Calculated properties

Formula; System; Functional; G0W0(HSE06) quasiparticle gap including SOC [eV]; Conduction-band-edge exchange splitting ΔE_ex (G₀W₀/HSE06 + SOC) [eV]; E(lowest empty d) − E_CBM (G₀W₀/HSE06 + SOC) [eV]
rutile CoF2; start: HSE06; spin-polarised G0W0@HSE06 (with PBE+U's spin-orbit coupling added); 6.99; 0.00; 0.82